{"compound": "ReSSe", "space_group": "R3m", "method": "PBE+D3(BJ)", "cell volume (hexagonal axes, 9 atoms) [Å³]": 160.9}
{"compound": "HfNi2Si2", "space_group": "I4/mmm", "method": "DFT-r2SCAN", "volume of the unit cell (Z = 2) [Å³]": 133.1}
{"compound": "GeS2", "space_group": "I-42d", "method": "BEEF-vdW", "unit cell volume [Å³]": 305.2, "number of atoms in the cell": 12, "volume per atom [Å³]": 25.43}
{"compound": "zinc-blende InP", "space_group": "F-43m", "method": "GFN1-xTB (tight binding)", "cell volume [Å³]": 213.3, "number of atoms in the cell": 8, "volume per atom [Å³]": 26.66}
{"compound": "Co3Pd", "space_group": "Pmmn", "method": "DFT-PBEsol", "volume of the unit cell (Z = 2) [Å³]": 92.56}
{"compound": "HfTiCr2N4", "space_group": "P2/m", "method": "MACE-MPA-0 (machine-learned potential)", "unit-cell volume (8 atoms) [Å³]": 76.53}
{"compound": "VC", "space_group": "Cmcm", "method": "DFT-PBEsol", "volume of the conventional unit cell [Å³]": 65.68, "number of atoms in the cell": 8, "volume per atom [Å³]": 8.210}
{"compound": "CuAlI4", "space_group": "I-4", "method": "DFT (LDA)", "conventional cell volume (12 atoms) [Å³]": 400.0, "volume per atom [Å³]": 33.34}